First-principles data

GaN (space group P6<sub>3</sub>/mmc) was studied in GFN1-xTB (tight binding), where its energy relative to wurtzite equals 430.2 meV/atom.